Q: What does HSE12 give for CoCu7 intermetallic in Fm-3m, #225 (remark: not the ground state; doubtful)?
A: The frequency of the lowest Γ-point optical mode (negative values denote imaginary frequencies) is 105.9 cm^-1.

Q: What does DFT (PBEsol) give for La2NiGaC (lanthanum nickel gallium carbide) in P4/mmm, #123?
A: The frequency of the lowest Γ-point optical mode (negative values denote imaginary frequencies) is 25.92 cm^-1.

Task: estimate the HSE06 hybrid DFT result for Ta3W5 intermetallic in Cmmm, #65.
Answer: frequency of the lowest Γ-point optical mode (negative values denote imaginary frequencies) 145.7 cm^-1

Task: estimate the EAM (force field) result for TiCo2Al2 in I4/mmm (at 2 GPa).
Answer: frequency of the lowest Γ-point optical mode (negative values denote imaginary frequencies) 111.4 cm^-1